Calculated properties

With SevenNet-l3i5 (machine-learned potential), we obtain for Ag3La2Si in Pmm2, No. 25 a bulk modulus of 64 GPa.
Calculations on GaAl2PSb2 in Imm2 with r²SCAN yield a volume of 26.1 Å³/atom.
With r²SCAN, we obtain for V2Zn2BaO8 in P-3, No. 147 a mean Bader charge (Ba) of 1.71 e, a mean Bader charge (Zn) of 1.39 e, a mean Bader charge (V) of 2.27 e and a mean Bader charge (O) of -1.13 e.
Calculations on VFe2Se4 in Cm, No. 8 with r²SCAN+rVV10 yield a nearest neighbours (Fe–Se) of 2.30 Å and a nearest neighbours (V–Se) of 2.45 Å.